At the hybrid DFT (HSE06) level, a random substitutional alloy of BP₀.₀₃₁N₀.₉₆₉ (F4̄3m, no. 216) shows a gaps to the conduction edge at other points (near k = (0.83, 0, 0)) of 5.57 eV. According to hybrid DFT (HSE06), a random substitutional alloy of Ca₄Bi₁.₄₆₇As₀.₅₃₃O (I4/mmm, no. 139) has a gaps to the conduction edge at other points (near k = (0, 0, 0.48)) of 1.71 eV. At the hybrid DFT (HSE06) level, a random substitutional alloy of Cu₂Zn₀.₃₃₃Mg₀.₆₆₇SiSe₄ (Pmn2₁, no. 31) shows a gaps to the conduction edge at other points (near k = (0, 0, 0.4)) of 2.34 eV.